Task: estimate the r2SCAN+U result for Cs2PuCl4 (cesium plutonium chloride) (space group I4/mmm).
Answer: formation energy -2.27 eV per atom